First-principles data

Crystal  Symmetry  Functional  E_form [eV atom⁻¹]
TlBiMnF6  P-31c, No. 163  r2SCAN+U  -2.51